* MgNi7B3 (I41/amd): r2SCAN formation energy relative to the convex hull 0.0 meV atom⁻¹, cohesive energy of the solid 5.13 eV atom⁻¹, density of states at the Fermi level 0.51 per eV per atom, band-structure Sommerfeld coefficient γ_band 13.3 mJ/(mol K²), theoretical density 7.38 g/cc